Simulation summary

## Ruddlesden–Popper Cs₂CdCl₄
r2SCAN results
lowest optical phonon at the zone centre (negative if imaginary): 43.88 cm⁻¹

## tetragonal La₂Pt₄AgZn₃ in P4̄m2
r2SCAN results
field gradient Vzz (La): 3.31 ×10²¹ V/m²
field gradient's asymmetry (La): 0.21
quadrupole coupling size (La): 16.5 MHz
highest NQR line (La): 3.51 MHz
field gradient Vzz (Ag): 0.18 ×10²¹ V/m²
field gradient's asymmetry (Ag): 0.00

## rhombohedral MnSc₃Hf₃N₈ in R3̄m
r2SCAN results
mean Bader basin volume (Mn): 7.6 Å³
mean Bader basin volume (Sc): 8.8 Å³
mean Bader basin volume (Hf): 10.5 Å³
mean Bader basin volume (N): 13.7 Å³

## SnGe2Si3 in P-3m1
HSE06 results
calculated least direct gap: 0.38 eV

## tetragonal AgHg₂InTe₄ in I4̄2m
r2SCAN results
free path beyond which half of the heat is carried at 300 K by the Boltzmann equation in r2SCAN: 43.0 nm
share of the heat-carrying phonons' scattering that is by four-phonon collisions at 300 K by the Boltzmann equation in r2SCAN: 40.3 %

## monoclinic Ca₂MnSbO₆ in P2₁/m, T = 600 K
r²SCAN+U results
median free path (heat carriers): 12 nm
median speed (heat carriers): 3.7 km/s
median lifetime (heat carriers): 2.6 ps

## ThCr2Si2-type SrCo₂P₂ in I4/mmm
r2SCAN results
site moments (Co): 0.57 μB

## tetragonal Sc₃MgSi in P4/nmm
r2SCAN results
volume: 21 Å³/atom

## monoclinic FeCo₄Ni₈ in C2/m
PET-OMat-S (machine-learned potential) results
shear modulus (Hill average): 93.27 GPa
Young's modulus (Hill average): 239.1 GPa
Poisson's ratio (Hill average): 0.282
longitudinal speed of sound in a polycrystal: 5.854 km/s
transverse speed of sound in a polycrystal: 3.228 km/s
elastic Debye temperature: 483.6 K

## triclinic Sr₃LaBi₄Cu₂O₁₂ in P1
r²SCAN+U+rVV10 results
formation energy: -2.0 eV/atom

## Co3Pt13 in Amm2
r2SCAN results
mean Bader basin volume (Co): 10.2 Å³
mean Bader basin volume (Pt): 15.9 Å³

## Ag2MnSeO6 in R3, spins 120° spiral
BLYP results
largest spin moment on one atom: 2.448 μB
energy relative to the parallel start: -1.478 meV per Mn atom

## TaSi₂(101̄0)/BiInO₃(100) interface
r²SCAN+rVV10 with HSE06 band edges results
remark: this method failed a lab check: a barrier's change between two metals on one substrate
hole barrier: 2.63 eV

## orthorhombic Ca₃Mg₂Pt₃In in Amm2
r2SCAN results
interband ε2 (3 eV): 7.9
interband ε2 (5 eV): 4.1

## antiperovskite Mn₄N in Pm3̄m, In replacing Mn (12-fold site), 1-in-32 replacement
PBEsol results
remark: doubtful
substitution energy: -0.3 eV

## Zr4CuAl in I422
r2SCAN results
ratio of the second-greatest to the greatest of the three principal plasma energies: 0.88
share of sunlight that a flat surface absorbs: 36 %
transmittance of daylight through a film 10 nm thick: 20 %
plasmonic quality −ε1/ε2 at 633 nm: 0.22
reflectance at 633 nm: 60 %
contrast of the reflectance between polarisations at 633 nm: 5 points

## monoclinic BaGaTaO₅ in C2/c, holes
r²SCAN + spin-orbit coupling results
highest power factor over relaxation time (300 K): 12 ×10¹⁰ W/(m K² s)
highest power factor over relaxation time (600 K): 17 ×10¹⁰ W/(m K² s)
highest power factor over relaxation time (900 K): 21 ×10¹⁰ W/(m K² s)

## monoclinic InSbS in C2/m, T = 300 K
r²SCAN+rVV10 results
median free path (heat carriers): 39 nm
median speed (heat carriers): 1.5 km/s
median lifetime (heat carriers): 25 ps

## monoclinic Li₅MgAu₆ in P2/m
r2SCAN results
interband ε2 (0.5 eV): 55
interband ε2 (0.75 eV): 27
interband ε2 (1 eV): 24
interband ε2 (1.25 eV): 25
interband ε2 (1.5 eV): 24
interband ε2 (2 eV): 15

## Ba2AuGe3 in Fmmm
r2SCAN results
elastic constant (C44): 28.3 GPa
elastic constant (C55): 43.8 GPa
elastic constant (C66): 30.5 GPa

## SrY2CrN4 in Cmcm
r2SCAN results
elastic constant (C11): 268 GPa
elastic constant (C12): 70.7 GPa
elastic constant (C13): 74.0 GPa
elastic constant (C22): 248 GPa
elastic constant (C23): 74.1 GPa
elastic constant (C33): 270 GPa

## tetragonal ordered AgCl₀.₇₅Br₀.₂₅ in I4̄2m
r2SCAN results
volume: 28 Å³/atom

## Hf2Sn in I4/mmm
HISS results
elastic constant C13: 79.49 GPa
elastic constant C33: 206.9 GPa
elastic constant C44: 100.8 GPa
Poisson's ratio (Hill average): 0.283

## BaI₂(100)/TiO₂(112) (I4₁/amd) stack
r²SCAN+rVV10 results
work of separation: 0.55 J/m²
shortest distance across: 2.61 Å
interface dipole: 0.07 eV